With HSE12, we obtain for Sr2K3TlO4 (space group Cm) (remark: doubtful: it includes the strain energy of another functional's geometry) an energy of mixing from SrTl2O2 and SrK2O2 in the R-3m structure of -97.41 meV/atom.